Simulation summary

Formula & Symmetry & Method & Remark & Result \\
\hline
AuF & P2$_1$/m, no. 11 & r2SCAN + SOC & The undoped crystal's own electrons and holes change the coefficient by 10 μV/K or more up to 10²⁰ per cm³ at 300 K, up to 10²⁰ at 600 K and up to 10²⁰ at 900 K, and the second set's often at heavier doping and lower temperature too. Those values hang on the overlap, and on giving electrons and holes the same relaxation time. r2SCAN can close a real gap. HSE06 gives these bands a gap of 0.23 eV & intrinsic thermopower along the most conductive direction at 300 K 73 μV K⁻¹; intrinsic thermopower along the most conductive direction at 600 K 92 μV K⁻¹; intrinsic thermopower along the most conductive direction at 900 K 95 μV K⁻¹; Seebeck coefficient S of the undoped material at 300 K along the axis of second-highest conductivity -26 μV K⁻¹; Seebeck coefficient S of the undoped material at 600 K along the axis of second-highest conductivity -39 μV K⁻¹; Seebeck coefficient S of the undoped material at 900 K along the axis of second-highest conductivity -48 μV K⁻¹ \\
CuAu-type As$_2$GaIn & - & HSE06 + SOC & - & undoped thermopower at 300 K with ∇T along a -766 μV K⁻¹; undoped thermopower at 600 K with ∇T along a -399 μV K⁻¹; undoped thermopower at 900 K with ∇T along a -260 μV K⁻¹; intrinsic S$_{cc}$(300 K) -857 μV K⁻¹; intrinsic S$_{cc}$(600 K) -408 μV K⁻¹; intrinsic S$_{cc}$(900 K) -260 μV K⁻¹ \\
IrGeP & Pmn21 & r2SCAN + SOC & The undoped crystal's own electrons and holes change the coefficient by 10 μV/K or more up to 10¹⁸ per cm³ at 300 K, up to 10¹⁹ at 600 K and up to 10²⁰ at 900 K, and the second set's often at heavier doping and lower temperature too. Those values hang on the gap, and on giving electrons and holes the same relaxation time. r2SCAN usually makes a gap too narrow. HSE06 gives these bands a gap of 0.45 eV & undoped thermopower at 300 K with ∇T along a 111 μV K⁻¹; undoped thermopower at 600 K with ∇T along a 56 μV K⁻¹; undoped thermopower at 900 K with ∇T along a 30 μV K⁻¹; thermoelectric power of the undoped crystal parallel to the b axis at 300 K -139 μV K⁻¹; thermoelectric power of the undoped crystal parallel to the b axis at 600 K -126 μV K⁻¹; thermoelectric power of the undoped crystal parallel to the b axis at 900 K -107 μV K⁻¹ \\
AsB$_2$P & I$\bar{4}$2d, no. 122 & r2SCAN + SOC & - & undoped thermopower at 600 K with ∇T along a -237 μV K⁻¹; undoped thermopower at 900 K with ∇T along a -113 μV K⁻¹; intrinsic S$_{cc}$(600 K) 222 μV K⁻¹; intrinsic S$_{cc}$(900 K) 124 μV K⁻¹ \\
GaAlO2 & R-3m & HSE06 + SOC & - & intrinsic thermopower at 300 K 189 μV K⁻¹; intrinsic thermopower at 600 K 98 μV K⁻¹; intrinsic thermopower at 900 K 57 μV K⁻¹ \\
Cu2ZnGeTe2S2 & C2 & r2SCAN + SOC & The undoped crystal's own electrons and holes change the coefficient by 10 μV/K or more up to 10¹⁹ per cm³ at 600 K and up to 10²⁰ at 900 K, and the second set's often at heavier doping and lower temperature too. Those values, of which some even have their sign reversed, hang on the gap, and on giving electrons and holes the same relaxation time. r2SCAN usually makes a gap too narrow. HSE06 gives these bands a gap of 0.93 eV & S (undoped, third-best conducting axis, 300 K) -316 μV K⁻¹; S (undoped, third-best conducting axis, 600 K) -139 μV K⁻¹; S (undoped, third-best conducting axis, 900 K) -80 μV K⁻¹ \\
Cs7Au5O2 & Immm & HSE06 + SOC & - & undoped thermopower at 900 K with ∇T along a -700 μV K⁻¹; thermoelectric power of the undoped crystal parallel to the b axis at 900 K -995 μV K⁻¹; intrinsic S$_{cc}$(900 K) -1056 μV K⁻¹ \\
InSbO4 & P21/c & r2SCAN + SOC & - & intrinsic thermopower at 900 K -790 μV K⁻¹ \\